formula	symmetry	functional	Tc within anisotropic Migdal-Eliashberg theory at the r2SCAN level [K]
monoclinic VTi3Si4	Pm	anisotropic Eliashberg theory in r2SCAN	0.1